1. Ir3Ru2NiSc6 in C2/m: r²SCAN+rVV10 unit cell volume 387.4 Å³, number of formula units Z 2
2. cubic perovskite ZrCaO3: RPBE unit cell volume (Z = 1) 72.25 Å³
3. FeF2 in P42/mnm: MACE-MPA-0 (machine-learned potential) unit cell volume (6 atoms) 77.69 Å³
4. RaBa3Ta2O9 in P-3m1: r²SCAN unit cell volume (Z = 1) 260.6 Å³, volume per atom 17.37 Å³
5. V2K2H3FCl4 in Fmmm: GGA-PBEsol unit cell volume 874.5 Å³, number of formula units Z 4
6. MgPbSn2Te4 in P2/m: GGA-PBEsol unit cell volume (Z = 1) 244.4 Å³, volume per atom 30.56 Å³
7. SiC3 in P42/nmc: r²SCAN unit cell volume 453.4 Å³, number of atoms in the cell 32
8. Cd5STe3Se in Cm: r²SCAN unit cell volume 514.2 Å³, number of atoms in the cell 20
9. Ge4Sb2S7 in R-3m: rev-vdW-DF2 unit cell volume (hexagonal axes, 39 atoms) 841.8 Å³
10. ScRbS2 in R-3m: r²SCAN+rVV10 unit cell volume (hexagonal axes) 287.8 Å³, number of atoms in the cell 12
11. CeTe3 in Cmcm: vdW-DF3-opt2 unit cell volume (16 atoms) 491.2 Å³, volume per atom 30.70 Å³
12. TiP in P-6m2: LAK unit cell volume 32.47 Å³, number of formula units Z 1, volume per atom 16.23 Å³
13. GaCu4Sc in Cmmm: r²SCAN unit cell volume 169.1 Å³, number of formula units Z 2, volume per atom 14.09 Å³
14. NbTa3O10 in Pmm2: GGA-PBE unit cell volume 178.4 Å³, number of atoms in the cell 14
15. In3GaS2Te4 in P1: r²SCAN unit cell volume (10 atoms) 332.3 Å³
16. Al2GaIn2N5 in R3m: rVV10 unit cell volume (hexagonal axes) 394.5 Å³, number of formula units Z 3
17. AuNiAg2 in P4/mmm: LDA unit cell volume (Z = 1) 58.40 Å³
18. SnNiO3 in R3c: rigid-ion Morse (force field) (remark: not the ground state) unit cell volume (hexagonal axes, 30 atoms) 332.1 Å³, volume per atom 11.07 Å³
19. ilmenite-type MgSiO3: r²SCAN0 unit cell volume (hexagonal axes) 257.4 Å³, number of atoms in the cell 30
20. rock-salt TiN in Fm-3m: LDA unit cell volume (Z = 4) 72.75 Å³
21. TiBeLa3Te3S4 in P63: r²SCAN unit cell volume (24 atoms) 622.3 Å³
22. BaGeO in R-3m: vdW-DF2 unit cell volume (hexagonal axes) 513.8 Å³, number of atoms in the cell 18, volume per atom 28.55 Å³
23. Nb3TiSe6 in P6322: r²SCAN unit cell volume (20 atoms) 414.6 Å³, volume per atom 20.73 Å³
24. RuNb5 in Cmmm: r²SCAN+SOC unit cell volume (12 atoms) 205.6 Å³